DFT results

ordered Zr0.5Ti0.5N [P-6m2] was studied in GGA-PBEsol, where its unit cell volume equals 42.28 Å³ and its number of atoms in the cell equals 4.
Within r²SCAN, Nb2CuGa3 [P63/mmc] is found to have a unit cell volume of 177.6 Å³ and a number of atoms in the cell of 12.
PdCuSnBi [P3m1] was studied in r²SCAN, where its unit cell volume equals 83.13 Å³ and its number of atoms in the cell equals 4.
Rb2TiTeO6 [R3] was studied in HSE, where its unit cell volume (hexagonal axes) equals 480.3 Å³ and its number of formula units Z equals 3.
Within PET-OMat-S (machine-learned potential), WAg2 [Immm] is found to have a unit cell volume of 101.1 Å³ and a number of atoms in the cell of 6.
Ni2PdAl [P4/mmm] was studied in SevenNet-0 (machine-learned potential), where its unit cell volume (4 atoms) equals 49.83 Å³.
D022 titanium trialuminide [I4/mmm] was studied in DFT-LDA, where its unit cell volume equals 121.4 Å³ and its number of formula units Z equals 2.
Within GGA-PBEsol, ZrWTaC3 [P3m1] is found to have a unit cell volume (Z = 1) of 67.23 Å³.